At the ensemble Monte Carlo (on r2SCAN's valleys corrected by HSE06, with an input set by hand) level, AuGaTe2 in Ibam, No. 72 (bands: hse06, direction: fastest, kelvin: 300, field: 100, length: 50, deformation: 0.74) (remark: with an input chosen by hand) shows a maximum drift velocity of electrons of 0.98 10⁷ cm/s, a field at which electrons reach 90% of their maximum velocity of 8.2 kV/cm, a field at the electrons' peak velocity of 12 kV/cm, a fall of the electrons' velocity between the field of its maximum and twice that field of 23 %, a mean velocity of electrons over their first 50 nm at 100 kV/cm of 2.65 10⁷ cm/s and an electron mobility along the field by Monte Carlo of 1500 cm²/(V s).